First-principles data

C10H12CdN10O4S2 (P2_1/c)
functional: r2SCAN+rVV10
bulk modulus: 17.2 GPa

W2NaCs3O8 (P-3m1)
functional: DFT-r2SCAN
bulk modulus: 26.7 GPa